crystal	space group	system	method	remark	result
Sc3As	I-4, tetragonal	-	r²SCAN	-	mean atoms-in-molecules (AIM) charge on Sc 0.77 e; mean atoms-in-molecules (AIM) charge on As -2.30 e
Ti3Rh2Pd2	C2/m, monoclinic	-	r²SCAN	-	wavelength of the dip in reflectivity 610 nm; reflectivity at the dip 52 %
Ba4P2O	Cmce	(010) surface, ending in Ba over P, from the bulk band edges	r2SCAN+rVV10	-	surface EA 1.98 eV
monoclinic La2ZnMnO6	-	at 600 K	r2SCAN+U	-	median heat-carrier MFP 11 nm; median heat-carrier speed 2.8 km s⁻¹; τ_median of heat-conducting phonons 3.7 ps
2H-CuScO2	P63/mmc, hexagonal	native Sc interstitial (Sc_{i})	r2SCAN with HSE06 band edges	further charges may be stable	(3-/-) CTL above the VBM 2.88 eV; (3-/-) CTL below the CBM 0.79 eV
Cs2SrCoF6	Fm-3m, cubic	-	r2SCAN+U	-	ΔE_hull 14 meV/atom; ρ 4.89 g/cm³
CaMn2O4	P-6, hexagonal	-	r2SCAN+U	-	total magnetic moment per atom 0.00 Bohr magnetons per atom
α-ThSi2-type LaGe2	-	+1.5% uniaxial strain along [001]	PBEsol	-	atomic volume 23.4 A^3/atom
W3Sb2O12	R32, rhombohedral	-	r2SCAN+U+rVV10	-	total magnetic moment per atom 0.00 Bohr magnetons per atom
Ba8PdPt2In	P2/m, monoclinic	-	r²SCAN	-	absorptive part of the interband relative permittivity at 3 eV 3.6; absorptive part of the interband relative permittivity at 5 eV 2.8
cubic KF (100)/hexagonal BeO (10-10) heterojunction	-	-	r2SCAN+rVV10 with HSE06 band edges	-	valence-band offset (KF minus BeO) -1.74 eV; conduction-band offset (KF minus BeO) -2.94 eV
Zr6IrSn2	P-62m	-	r²SCAN	-	zirconium 4d density of states at the Fermi energy per eV per zirconium atom 1.08; iridium 5d density of states at the Fermi energy per eV per iridium atom 0.39; tin 5s density of states at the Fermi energy per eV per tin atom 0.011; tin 5p density of states at the Fermi energy per eV per tin atom 0.23
PtBe5	F-43m, cubic	at 300 K	r²SCAN	-	phononic part of the thermal conductivity 20 W/(m·K); lattice thermal conductivity κ_l in the absence of isotopic disorder 21 W/(m·K); κ_lat (grain size 100 nm) 12 W/(m·K); lattice thermal diffusivity 6.4 mm²/s; constant-volume heat capacity 3.17 MJ/(m³ K); heat-capacity-weighted relative anharmonic linewidth (% of phonon frequency) 0.73
K2MnTe2	Ibam, orthorhombic	-	r2SCAN+rVV10 and HSE06	-	optical permittivity ε_opt 4.24; ε_ionic 2.78; refraction index 2.06; birefringence magnitude 0.171; below-gap reflectance 0.120; high-frequency polarizability α_∞ 22.0 Å³ per formula unit
CsDyS2	P63/mmc, hexagonal	at 600 K	r2SCAN+rVV10	-	cubic force at classical thermal amplitudes (% of harmonic) 27; 4ph percentage of the scattering rate of heat-carrying modes 17; wave-like tunneling share of κ_L in percent 6
MoTeS on HfSeS	-	-	HSE06 with r2SCAN's spin-orbit shift	-	theoretical band gap of HfSeS 1.411 eV; theoretical band gap of MoTeS 1.490 eV